Calculated properties

When In3GaTe4 in I422 is calculated with r2SCAN, the conventional cell volume is 515.3 Å³ and the number of formula units Z is 2.
We ran PET-MAD-S 1.6 (machine-learned potential) on Na₆Sn₂Zn in C2/m, #12 and found that its cell volume V (Z = 2) is 496.6 Å³.
When C₃Hf₂Mo₂ in C2/m, #12 is calculated with r2SCAN+rVV10, the unit cell volume (Z = 2) is 176.7 Å³.
We ran PBEsol on AgAlSiTe₄ in I4̄, #82 and found that its cell volume V (14 atoms) is 413.6 Å³ and its volume per atom is 29.54 Å³.